## I41/amd Sn(100) on Pm-3m AuZn(110)
r2SCAN+rVV10 results
work of separation: 1.34 J/m²
shortest distance across: 2.82 Å
contact potential: -0.876 eV

## Tl₂Sr₂USe₆ (C2/m, #12)
r2SCAN+rVV10 results
field gradient Vzz (Tl): -4.44 ×10²¹ V/m²
field gradient's asymmetry (Tl): 0.09
field gradient Vzz (Sr): 2.46 ×10²¹ V/m²
field gradient's asymmetry (Sr): 0.05
quadrupole coupling size (Sr): 18.1 MHz
highest NQR line (Sr): 3.02 MHz

## chalcophanite (ZnMn₃O₇·3H₂O)
HSE06 results
calculated band gap: 3.65 eV

## BaNpO₄(OH)·H₂O (P1̄, #2)
r2SCAN results
rms displacement along one axis at 0 K (Ba): 0.039 Å
rms displacement along one axis at 0 K (Np): 0.030 Å
rms displacement along one axis at 0 K (O): 0.069 Å
rms displacement along one axis at 0 K (H): 0.148 Å

## Zr₂PdCu₃Al₂ (P3m1, #156)
r2SCAN results
shear modulus: 69.7 GPa
Young's modulus: 180 GPa
Poisson ratio: 0.29
density: 7.02 g/cm³
hydrostatic bulk modulus: 142 GPa
universal anisotropy index: 0.06

## TaCr₃Al₂C₂ (P3m1, #156)
r2SCAN results
field gradient Vzz (Ta): 20.7 ×10²¹ V/m²
field gradient's asymmetry (Ta): 0.12
quadrupole coupling size (Ta): 1586 MHz
highest NQR line (Ta): 339 MHz

## InGaSnF6 (P3m1)
r2SCAN results
refractive indices for light polarised (across c): 1.801
refractive indices for light polarised (along c): 1.729

## P4/mmm MnPd(001) on I41/amd YSi2(001)
r2SCAN+rVV10 results
shortest distance across: 2.48 Å

## BaBO₂(OH) (P2₁/c, #14)
r2SCAN results
nearest neighbours (H–O): 1.01 Å
nearest neighbours (B–O): 1.35 Å
nearest neighbours (Ba–O): 2.66 Å

## Co₆SiGe₃ (Cm, #8), -1.2% uniaxial deformation along [001]
r2SCAN results
longest distance from Si to its first shell of neighbours: 2.461 Å
mean transverse strain: 0.364 %

## RbRhIrSb₂ (I4̄m2, #119)
r2SCAN+rVV10 results
states at the Fermi level: 0.30 per eV per atom

## Si(110)/Ru interface
r2SCAN with HSE06 band edges results
remark: this method failed a lab check: a barrier's change between two nitrides or other such compounds on Si or Ge
electron barrier: 0.523 eV
hole barrier: 0.596 eV
expt.: Ru on Si: Schottky barrier for electrons 0.76 eV (300 K, n-type; average where reported values spread)

## BeMg₂ZnSeTe₃ (Amm2, #38)
r2SCAN results
volume: 27.8 Å³ per atom

## Pb₆S₅Se (C2/m, #12), +0.8% uniaxial deformation along [100]
mBEEF results
calculated smallest direct gap: 0.836 eV

## Ag6SeF5 (C2/m)
r2SCAN results
calculated band gap: 0.00 eV

## Zr₂Nb (C2/m, #12)
r2SCAN results
energy of formation: 0.07 eV per atom